PbSnO2 (Pmmn, orthorhombic) was studied in r2SCAN+rVV10, where its unit cell volume equals 166.4 Å³ and its number of atoms in the cell equals 8. VGaS2 (R-3m, rhombohedral) was studied in r2SCAN meta-GGA, where its volume of the unit cell (hexagonal axes) equals 214.9 Å³, its number of atoms in the cell equals 12 and its volume per atom equals 17.91 Å³. Within HISS, TaW5 (Cmmm, orthorhombic) is found to have a volume of the conventional unit cell of 192.2 Å³, a number of atoms in the cell of 12 and a volume per atom of 16.01 Å³. Within DFT-LDA, CaAuZn2Si (I4mm, tetragonal) is found to have a cell volume (Z = 2) of 177.0 Å³. Within rev-vdW-DF2, LiO2Cl (Cmcm, orthorhombic) is found to have a volume of the conventional unit cell (Z = 4) of 226.8 Å³. HfZrS (P3m1) was studied in r2SCAN meta-GGA, where its conventional cell volume (Z = 1) equals 59.43 Å³. Within PBE+U, RbCr3F10 (Pmma, orthorhombic) is found to have a cell volume V of 374.1 Å³, a number of formula units Z of 2 and a volume per atom of 13.36 Å³. VWP2 (P-3m1) was studied in r2SCAN meta-GGA, where its cell volume V (Z = 1) equals 55.20 Å³ and its volume per atom equals 13.80 Å³. beta-ZrNiH (Cmcm, orthorhombic) was studied in DFT (PBE), where its unit cell volume equals 139.2 Å³, its number of atoms in the cell equals 12 and its volume per atom equals 11.60 Å³. Within r2SCAN+rVV10, C11H19NO6 (P-1) is found to have a unit cell volume (74 atoms) of 586.8 Å³. NaLi2(NO3)3 (C2/c, monoclinic) was studied in r2SCAN meta-GGA, where its unit cell volume equals 624.6 Å³ and its number of formula units Z equals 4. Li6GeCN2 (Imm2, orthorhombic) was studied in r2SCAN+rVV10, where its unit cell volume equals 181.2 Å³ and its number of formula units Z equals 2. CSi3 (P-6m2) was studied in PET-MAD-S 1.6 (machine-learned potential), where its cell volume V (Z = 2) equals 116.9 Å³ and its volume per atom equals 14.62 Å³. ordered In0.25Al0.75Sb (Pmm2, orthorhombic) was studied in r2SCAN meta-GGA, where its unit cell volume (8 atoms) equals 246.1 Å³. Mn4Co4SiP3 (Pm, monoclinic) was studied in r2SCAN meta-GGA, where its cell volume V equals 137.6 Å³ and its number of atoms in the cell equals 12. Within PET-MAD-S 1.6 (machine-learned potential), Al4NAs2Sb (I-4, tetragonal) is found to have a volume of the unit cell (Z = 2) of 323.0 Å³. Ag4Sn2S2TeSe3 (P1, triclinic) was studied in PET-OMat-S (machine-learned potential), where its cell volume V (12 atoms) equals 338.8 Å³. Within rVV10, AuIn2SnBi (P3m1) is found to have a cell volume (Z = 1) of 146.5 Å³. Within MACE-MPA-0+D3(BJ) (machine-learned potential), Cu3NbO4 (I-42m) is found to have a cell volume (Z = 2) of 200.1 Å³. Within r2SCAN+rVV10, lithium aluminum telluride (I-42d, tetragonal) is found to have a unit-cell volume (Z = 4) of 474.4 Å³. Hf3InB4 (P-6m2, hexagonal) was studied in r2SCAN meta-GGA, where its unit cell volume (Z = 1) equals 103.0 Å³ and its volume per atom equals 12.88 Å³. orthorhombic barium fluoride was studied in r2SCAN+rVV10, where its cell volume (Z = 4) equals 210.4 Å³ and its volume per atom equals 17.53 Å³. Within PET-OMat-S (machine-learned potential), CuIrS2 (R-3m, rhombohedral) is found to have a conventional cell volume (hexagonal axes) of 224.9 Å³ and a number of formula units Z of 3. Within r2SCAN meta-GGA, Sr4P6ON12 (I-43m, cubic) is found to have a unit cell volume of 656.9 Å³, a number of atoms in the cell of 46 and a volume per atom of 14.28 Å³. GaAl3P4 (P-43m) was studied in HSE06 hybrid DFT, where its unit-cell volume equals 164.0 Å³, its number of formula units Z equals 1 and its volume per atom equals 20.50 Å³. Within TM, Y2BiO2 (I4/mmm, tetragonal) is found to have a unit cell volume of 198.6 Å³ and a number of formula units Z of 2. LaY2Ir9 (R-3m) was studied in r2SCAN meta-GGA, where its unit-cell volume (hexagonal axes, Z = 3) equals 642.2 Å³ and its volume per atom equals 17.84 Å³. Within r2SCAN meta-GGA, FeIr4Al3 (Im-3m, cubic) is found to have a volume of the conventional unit cell of 215.2 Å³ and a number of formula units Z of 2. Fe2TlS3 (Cmcm, orthorhombic) was studied in MACE-MPA-0 (machine-learned potential) (remark: doubtful: it relaxed to a cell whose proportions differ from the given one's by over 8%), where its unit cell volume (24 atoms) equals 516.7 Å³. Within r2SCAN meta-GGA, K2Hg2(SO3)Cl4 (P21/m, monoclinic) is found to have a unit-cell volume (24 atoms) of 553.4 Å³ and a volume per atom of 23.06 Å³. Within r2SCAN+U, CsAg2CeBr6 (R3) is found to have a cell volume V (hexagonal axes, Z = 3) of 1015 Å³ and a volume per atom of 33.83 Å³. Within r2SCAN meta-GGA, SrAg2Te2 (P-3m1, trigonal) is found to have a volume of the conventional unit cell of 147.4 Å³ and a number of formula units Z of 1.